Computed values

Ba4Pd4Li3CdZn4 (R3m); HSE; cell volume V (hexagonal axes): 1230 Å³; number of atoms in the cell: 48
SiO2 (C2/m); r²SCAN; cell volume V (Z = 6): 146.9 Å³; volume per atom: 8.164 Å³